Computed values

| Crystal | Symmetry | System | Theory | Result |
|---|---|---|---|---|
| Cs2Rb2CdSb2 | R-3m | - | r²SCAN+rVV10 | hole eff. mass (ab plane) 1.7 m0; effective hole mass along the crystallographic c axis 1.4 m0 |
| TaCo6Ga | Fm-3m | double counting: fixed, bands: pbesol, kelvin: 600 | PBEsol+DMFT at 600 K with a fixed double counting | magnetic-ion share of the DMFT DOS at the gap edge where that share is smaller (0 if gapless or if a wide band sets the gap) 0.00 % |